Simulation summary

Task: estimate the r2SCAN result for Cs2O5Sb2 in P1, No. 1.
Answer: electron density of states mass 1.7 m_e, effective density of conduction states at 300 K 5.4e+19 per cm³, distance to the next conduction band 0.50 eV, hole mass 8.2 m_e, hole density of states mass 11 m_e and effective density of valence states at 300 K 9.3e+20 per cm³